According to r²SCAN+rVV10, Ga₂SO₉TeH₂ [P2₁/m] has an electron mass (along b) of 1.6 m_e, an electron mass (at 3° from the normal to the bc plane) of 5.6 m_e and an electron mass (at 3° from c) of 14 m_e. At the r2SCAN level, Y₃LiGeS₇ [P6₃] shows an electron mass (in the ab plane) of 1.6 m_e and an electron mass (along c) of 0.39 m_e. According to r2SCAN, NaVTeO5 [P21/c] has an electron mass (at 11° from the normal to the ab plane) of 1.7 m_e, an electron mass (at 11° from a) of 8.8 m_e and an electron mass (along b) of 14 m_e. According to r2SCAN, ReKF₈ [P4/nmm] has an electron mass (along c) of 4.1 m_e. According to r2SCAN, NaRbTeF₆ [P312] has an electron mass (in the ab plane) of 1.6 m_e and an electron mass (along c) of 1.6 m_e. At the r²SCAN+rVV10 level, C₈H₇F₃O₆PbS [P-1] shows an electron mass (at 7° from c) of 3.7 m_e, an electron mass (at 6° from the normal to the ac plane) of 5.1 m_e and an electron mass (at 5° from the normal to the bc plane) of 6.9 m_e. According to r²SCAN+rVV10, AuLa₅Se₈ [I-4] has an electron mass (in the ab plane) of 0.53 m_e and an electron mass (along c) of 3.5 m_e. At the r2SCAN level, BaPtP₂O₈ [C2/m] shows an electron mass (along b) of 0.79 m_e, an electron mass (at 3° from [10−1]) of 3.8 m_e and an electron mass (at 2° from [101]) of 26 m_e. According to r2SCAN, Tl3Cu3V2S8 [C2] has an electron mass (along b) of 3.9 m_e, an electron mass (at 12° from the normal to the ab plane) of 6.6 m_e and an electron mass (at 12° from a) of 9.5 m_e. At the r²SCAN+rVV10 level, C9H7NS2 [P21/c] shows an electron mass (at 16° from [10−1]) of 3.9 m_e, an electron mass (along b) of 5.4 m_e and an electron mass (at 31° from [101]) of 23 m_e. At the r2SCAN level, SrZnPuO5 [C2/c] shows an electron mass (at 2° from c) of 3.8 m_e, an electron mass (along b) of 8.8 m_e and an electron mass (at 2° from the normal to the bc plane) of 20 m_e. At the r²SCAN+rVV10 level, TbSm₂Cs₃Se₆ [C2/m] shows an electron mass (along a) of 0.43 m_e, an electron mass (along b) of 0.44 m_e and an electron mass (normal to the ab plane) of 0.58 m_e.